Simulation summary

Within DFT-r2SCAN, Cu2In4SbPS4 [C222] is found to have a unit cell volume of 577.6 Å³ and a number of atoms in the cell of 24.

Within rev-vdW-DF2, boron nitride [P-6m2] is found to have a unit cell volume of 35.36 Å³ and a number of atoms in the cell of 4.

Ti2Cu3Ga [P4/mmm] was studied in DFT-PBEsol, where its unit cell volume (6 atoms) equals 81.91 Å³ and its volume per atom equals 13.65 Å³.

Within MACE-MPA-0 (machine-learned potential), HfTiSe4 [P-4m2] is found to have a unit-cell volume of 136.9 Å³ and a number of formula units Z of 1.

Within N12, IrAuCu2 [R3m] is found to have a volume of the unit cell (hexagonal axes) of 166.3 Å³ and a number of formula units Z of 3.

Within DFT (LDA), FeCoPt2B4 [Pm] is found to have a cell volume V (8 atoms) of 72.59 Å³ and a volume per atom of 9.074 Å³.

Zn2SSe [R3m] was studied in Stillinger-Weber (force field), where its cell volume (hexagonal axes, 12 atoms) equals 257.1 Å³.

Na3CaNb4O12 [Pm] was studied in r2SCAN+rVV10, where its cell volume V equals 234.8 Å³, its number of atoms in the cell equals 20 and its volume per atom equals 11.74 Å³.